First-principles data

r²SCAN gives SrRhGe3 [I4mm] a relative change in cell parameter a (%) for a relative volume change of 1% of 0.36 and a % change in c per 1% change in cell volume of 0.29.
r²SCAN gives Rb2LiAsO4 [Cmc2_1] a relative change in cell parameter a (%) for a relative volume change of 1% of 0.26, a relative change in lattice constant b (%) for a volume expansion of 1% of 0.46 and a % change in c per 1% change in cell volume of 0.28.
r²SCAN predicts that Gd2HfO5 [Pnma] has a relative change in cell parameter a (%) for a relative volume change of 1% of 0.39, a relative change in lattice constant b (%) for a volume expansion of 1% of 0.27 and a % change in c per 1% change in cell volume of 0.34.
r2SCAN+rVV10 gives gamma-indium monoselenide a relative change in cell parameter a (%) for a relative volume change of 1% of 0.18 and a % change in c per 1% change in cell volume of 0.63.